Computed values

## Fe2GaRu in F-43m
r²SCAN results
elastic constant (C11): 216 GPa
elastic constant (C12): 187 GPa
elastic constant (C44): 104 GPa

## C8H8Cl2N4 in P-1
r2SCAN+rVV10 results
elastic constant (C11): 18.1 GPa
elastic constant (C12): 6.7 GPa
elastic constant (C13): 9.6 GPa
elastic constant (C22): 33.5 GPa
elastic constant (C23): 5.9 GPa
elastic constant (C33): 23.1 GPa

## Ni2Rh7Y3 in R-3m
r²SCAN results
elastic constant (C11): 280 GPa
elastic constant (C12): 140 GPa
elastic constant (C13): 116 GPa
elastic constant (C33): 286 GPa
elastic constant (C44): 54.2 GPa
elastic constant (C14): 17.3 GPa

## SrIn6Sn2 in P-3m1
r²SCAN results
elastic constant (C11): 61.6 GPa
elastic constant (C12): 43.8 GPa
elastic constant (C13): 19.6 GPa
elastic constant (C33): 65.5 GPa
elastic constant (C44): 8.5 GPa
elastic constant (C14): 1.4 GPa

## C6H20CuNiO16 in P-1
r2SCAN+U+rVV10 results
elastic constant (C44): 16.4 GPa
elastic constant (C55): 11.9 GPa
elastic constant (C66): 11.9 GPa
elastic constant (C14): -4.7 GPa
elastic constant (C15): 8.2 GPa
elastic constant (C16): -12.1 GPa

## MnZr2S4 in Cm
r²SCAN results
elastic constant (C44): 41.3 GPa
elastic constant (C55): 27.4 GPa
elastic constant (C66): 15.8 GPa
elastic constant (C15): -1.3 GPa
elastic constant (C25): 1.9 GPa
elastic constant (C35): -18.6 GPa

## AlB4BiGa2O12 in C2
r²SCAN results
elastic constant (C46): -10.4 GPa

## Ir5Ni in Cm
r²SCAN results
elastic constant (C46): 33.0 GPa

## YAgSn2Se4 in P2/m
r2SCAN+rVV10 results
elastic constant (C46): 12.2 GPa

## In2La in Imma
r²SCAN results
elastic constant (C11): 106 GPa
elastic constant (C12): 39.6 GPa
elastic constant (C13): 45.3 GPa
elastic constant (C22): 95.3 GPa
elastic constant (C23): 35.3 GPa
elastic constant (C33): 80.6 GPa

## AuCl8H2Tl in P-1
r2SCAN+rVV10 results
elastic constant (C11): 16.6 GPa
elastic constant (C12): 5.5 GPa
elastic constant (C13): 6.0 GPa
elastic constant (C22): 17.1 GPa
elastic constant (C23): 7.9 GPa
elastic constant (C33): 27.3 GPa

## IrNbTaTi in F-43m
r²SCAN results
elastic constant (C11): 366 GPa
elastic constant (C12): 151 GPa
elastic constant (C44): 76.9 GPa

## Au2BaSr2 in P2_1/m
r²SCAN results
elastic constant (C11): 43.3 GPa
elastic constant (C12): 24.4 GPa
elastic constant (C13): 16.5 GPa
elastic constant (C22): 44.0 GPa
elastic constant (C23): 22.9 GPa
elastic constant (C33): 42.6 GPa

## F8OW2 in P1
r2SCAN+U+rVV10 results
elastic constant (C11): 33.6 GPa
elastic constant (C12): 10.3 GPa
elastic constant (C13): 18.1 GPa
elastic constant (C22): 37.6 GPa
elastic constant (C23): 19.7 GPa
elastic constant (C33): 125 GPa

## C12H10MnN2O6 in C2/c
r2SCAN+rVV10 results
elastic constant (C46): 0.9 GPa

## FeKSe2 in C2/c
r2SCAN+rVV10 results
elastic constant (C44): 5.4 GPa
elastic constant (C55): 15.2 GPa
elastic constant (C66): 11.5 GPa
elastic constant (C15): -4.2 GPa
elastic constant (C25): -2.6 GPa
elastic constant (C35): -4.2 GPa

## Sc2ZrAu2 in P4/mbm
r²SCAN results
elastic constant (C11): 149 GPa
elastic constant (C12): 113 GPa
elastic constant (C13): 86.9 GPa
elastic constant (C33): 136 GPa
elastic constant (C44): 47.5 GPa
elastic constant (C66): 43.4 GPa

## Li2MnS4Sn in Pc
r²SCAN results
elastic constant (C11): 69.6 GPa
elastic constant (C12): 25.7 GPa
elastic constant (C13): 24.4 GPa
elastic constant (C22): 64.6 GPa
elastic constant (C23): 30.7 GPa
elastic constant (C33): 56.3 GPa

## Au4Cu4In in I4/m
r²SCAN results
elastic constant (C11): 216 GPa
elastic constant (C12): 77.0 GPa
elastic constant (C13): 111 GPa
elastic constant (C33): 133 GPa
elastic constant (C44): 20.1 GPa
elastic constant (C66): 11.8 GPa

## CaGa5Pd2 in Immm
r²SCAN results
elastic constant (C11): 119 GPa
elastic constant (C12): 64.5 GPa
elastic constant (C13): 46.0 GPa
elastic constant (C22): 130 GPa
elastic constant (C23): 83.3 GPa
elastic constant (C33): 153 GPa

## C6H8Cl2N2O2Zn in Pc
r2SCAN+rVV10 results
elastic constant (C46): 0.0 GPa

## CaIn3MgRh in Pmma
r²SCAN results
elastic constant (C44): 49.1 GPa
elastic constant (C55): 34.7 GPa
elastic constant (C66): 55.3 GPa

## calcium thiosilicate in Fddd
r²SCAN results
elastic constant (C11): 80.4 GPa
elastic constant (C12): 27.2 GPa
elastic constant (C13): 39.0 GPa
elastic constant (C22): 86.9 GPa
elastic constant (C23): 30.0 GPa
elastic constant (C33): 103 GPa

## AuLaMgTe3 in P2_1/m
r2SCAN+rVV10 results
elastic constant (C46): -1.5 GPa